First-principles data

compound  space group  method  remark  result
alpha′-CoFe  -  EAM (force field)  -  unit-cell volume 22.75 Å³; number of atoms in the cell 2
VFe  Imma  PET-OMat-S (machine-learned potential)  -  volume of the unit cell 95.29 Å³; number of atoms in the cell 8
SrCaAl2Si2O8F2  C2  DFT (PBEsol)  -  cell volume V 355.1 Å³; number of atoms in the cell 32
Ti2SnPtS8  P2/m  GFN1-xTB (tight binding)  doubtful: it relaxed to a cell whose proportions differ from the given one's by over 8%  conventional cell volume (12 atoms) 199.0 Å³
thallium magnesium zirconium selenide Tl₂MgZrSe₄  I4̄2m  r²SCAN+rVV10  -  cell volume V 444.3 Å³; number of atoms in the cell 16
SnGeSi₁₀  Pm  GFN1-xTB (tight binding)  -  unit cell volume 274.1 Å³; number of atoms in the cell 12
zirconium niobium tantalum germanide ZrNbTa₂Ge₂  P4mm  r2SCAN meta-GGA  -  conventional cell volume (6 atoms) 107.5 Å³; volume per atom 17.92 Å³
Si₅GeP₈  Pm  DFT (PBE)  -  volume of the unit cell 289.7 Å³; number of formula units Z 1; volume per atom 20.69 Å³